Ni4GeSi3 [Pm, No. 6] / MACE-MPA-0 (machine-learned potential) / cell volume (8 atoms) 99.75 Å³ / volume per atom 12.47 Å³
Hg2PI [P3m1, No. 156] / PBE+D3(BJ) / unit cell volume (4 atoms) 127.2 Å³ / volume per atom 31.81 Å³